First-principles data

EAM (force field) gives MoW3 in No. 40 a cell volume (16 atoms) of 265.9 Å³.

r2SCAN meta-GGA gives Ag5Ba2Zn5 in No. 38 a unit cell volume of 515.5 Å³ and a number of formula units Z of 2.